- amorphous Ge63Ta32Ti5 oxide: r²SCAN+rVV10 (remark: a learned potential made the glass) density (d) 5.047 g/cc, E-modulus 63.763 GPa, average cation CN 4.598, average bond length d_avg 1.830 Å, ΔE_f -2.243 eV atom⁻¹
- TaMnSi₂ (#62): r2SCAN theoretical density 9.18 g/cc, energy relative to competing phases 23 meV/atom, cohesive energy 5.58 eV atom⁻¹, DOS at the Fermi level 0.45 per eV per atom
- Sr2In5Ga3 (P-4m2): r2SCAN theoretical density 6.12 g/cc
- Ga3SiCN3 (Pm): r2SCAN theoretical density 5.48 g/cc, energy relative to competing phases 52 meV/atom, cohesive energy 4.99 eV atom⁻¹
- Mg2SnO4 (P-3m1): PBEsol theoretical density 4.563 g/cc, mean nearest-neighbour (NN) spacing 1.982 Å, length of lattice vector a 6.080 Å, c 5.259 Å, avg. NN distance at the Sn site (4 neighbors) 1.968 Å; vs lab value: Mg2SnO4 (Fd-3m): density = 4.74 g/cm³
- YNi4Au3O12 (Im-3): r²SCAN+U theoretical density 9.01 g/cc
- glassy Mg₀.₅₅Si₀.₃₇Ta₀.₀₈O₁.₃₁₈N₀.₁₁₅: a learned potential mass per unit volume 3.375 g/cc, number density of atoms 81.200 atoms/nm³, average cation coordination 4.599
- ZrRhIr₂PdAu (#12): r2SCAN theoretical density 15.59 g/cc, energy relative to competing phases 51 meV/atom, cohesive energy 6.00 eV atom⁻¹, DOS at the Fermi level 0.62 per eV per atom
- glassy (Al₂O₃)₀.₅₈₇(SrO)₀.₄₁₃: r²SCAN+rVV10 (remark: a learned potential made the glass) mass per unit volume 3.44 g/cc
- V6O5F19 (Cm): r²SCAN+U+rVV10 theoretical density 3.48 g/cc
- Al(C2N3)(CN2) (Cmcm): r²SCAN+rVV10 theoretical density 2.15 g/cc, energy relative to competing phases 278 meV/atom, cohesive energy 5.77 eV atom⁻¹
- Zr₄Mn₃Fe₃Ni₂ (#12): r2SCAN theoretical density 7.42 g/cc, energy relative to competing phases -1 meV/atom, cohesive energy 4.91 eV atom⁻¹, DOS at the Fermi level 0.53 per eV per atom
- stannite copper cadmium tin selenide: r2SCAN theoretical density 5.71 g/cc, energy relative to competing phases 7 meV/atom, cohesive energy 3.23 eV atom⁻¹; vs lab value: density = 5.78 g/cm³ (tetragonal, calculated from lattice parameters, X-ray)
- CaNdScO₄ (#62): r2SCAN theoretical density 5.18 g/cc, energy relative to competing phases 52 meV/atom
- glassy ZrO₂–HfO₂ (64 mol% ZrO₂, 36 mol% HfO₂): r²SCAN+rVV10 (remark: a learned potential made the glass) density (d) 6.924 g/cc, E-modulus 141.322 GPa, average cation CN 6.525, average bond length d_avg 2.123 Å, ΔE_f -3.679 eV atom⁻¹
- TiSnWO₇ (#14): r²SCAN+rVV10 theoretical density 6.73 g/cc, cohesive energy 6.16 eV atom⁻¹
- BaMnCrO₆ (#26): r²SCAN+U theoretical density 4.23 g/cc, energy relative to competing phases 43 meV/atom
- NbMoF₆ (#225): PBEsol theoretical density 3.735 g/cc, length of lattice vector a 8.136 Å
- MgSn(BO3)2 (R-3): r2SCAN theoretical density 4.51 g/cc, energy relative to competing phases -22 meV/atom, cohesive energy 5.95 eV atom⁻¹
- amorphous Sb22Te65Se13: r²SCAN+rVV10 (remark: a learned potential made the glass) density (d) 5.750 g/cc, E-modulus 19.587 GPa, ⟨CN⟩ 2.477, average bond length d_avg 2.833 Å, ΔE_f 0.021 eV atom⁻¹
- glassy Si₀.₇₅Zr₀.₂₅O₁.₃₃₃N₀.₄₄₄: r²SCAN+rVV10 (remark: a learned potential made the glass) density (d) 3.180 g/cc, E-modulus 101 GPa, average cation CN 4.38, average bond length d_avg 1.797 Å, ΔE_f -2.56 eV atom⁻¹
- Rb₂Ti₂Se₅ (#12): r²SCAN+rVV10 theoretical density 3.89 g/cc, energy relative to competing phases 100 meV/atom, cohesive energy 4.09 eV atom⁻¹
- amorphous Al42Si32La26 oxide: r²SCAN+rVV10 (remark: a learned potential made the glass) density (d) 3.903 g/cc, E-modulus 87.1 GPa, average cation CN 5.00, average bond length d_avg 2.035 Å, ΔE_f -3.31 eV atom⁻¹
- YBiO₂Cl₂ (#99): r2SCAN theoretical density 6.24 g/cc, cohesive energy 4.87 eV atom⁻¹
- HgPb₄ (#166): r2SCAN theoretical density 11.40 g/cc, energy relative to competing phases 12 meV/atom, cohesive energy 2.33 eV atom⁻¹, DOS at the Fermi level 0.50 per eV per atom; vs lab value: Hg0.2Pb0.8 (fcc solid solution, Fm-3m): density = 11.8 g/cm³ (X-ray density)
- Ta₅Mn₃ (#123): r2SCAN theoretical density 14.67 g/cc, energy relative to competing phases 13 meV/atom, cohesive energy 6.23 eV atom⁻¹, DOS at the Fermi level 0.30 per eV per atom
- RbBaTiTaO₆ (#194): r2SCAN theoretical density 6.70 g/cc, energy relative to competing phases 25 meV/atom, cohesive energy 6.36 eV atom⁻¹
- YAg₂O₄ (#15): r2SCAN theoretical density 6.96 g/cc, energy relative to competing phases -22 meV/atom, cohesive energy 4.54 eV atom⁻¹
- amorphous Si67Al17Sr16 oxide: r²SCAN+rVV10 (remark: a learned potential made the glass) density (d) 2.753 g/cc, E-modulus 61.726 GPa, average cation CN 4.433, average bond length d_avg 1.887 Å, ΔE_f -3.081 eV atom⁻¹
- Ho₂Ni₂Pb (#65): r2SCAN theoretical density 10.70 g/cc, energy relative to competing phases 1 meV/atom, DOS at the Fermi level 0.59 per eV per atom
- glassy (Al₂O₃)₀.₅₃₈(MgO)₀.₄₆₂: r²SCAN+rVV10 (remark: a learned potential made the glass) density (d) 3.059 g/cc, E-modulus 141.992 GPa, average cation CN 4.564, average bond length d_avg 1.870 Å, ΔE_f -3.154 eV atom⁻¹
- In₂B (#11): r2SCAN theoretical density 6.53 g/cc, cohesive energy 3.61 eV atom⁻¹, DOS at the Fermi level 0.31 per eV per atom